First-principles data

[r2SCAN] rhombohedral Ac2H4Te (R-3m, #166): energy of formation = -1.0 eV/atom
[PBEsol] tetragonal AuIn2 (I4/mcm, #140): energy of formation = -0.2 eV/atom; vs measured: AuIn2 (Fm-3m): formation enthalpy = -18 kcal/mol (298.15 K)
[r2SCAN] hexagonal Ni20P13Y6 (P-6, #174): energy of formation = -1.0 eV/atom
[r²SCAN+rVV10] V8O (C2/m): energy of formation = -0.5 eV/atom